| Crystal | Symmetry | Theory | Result |
|---|---|---|---|
| AgNiP | F-43m | PET-OMat-S (machine-learned potential) | volume of the conventional unit cell (Z = 4) 182.8 Å³ |
| K2Fe4O7 | P-31m | r²SCAN+U+rVV10 | unit-cell volume (Z = 1) 159.5 Å³ |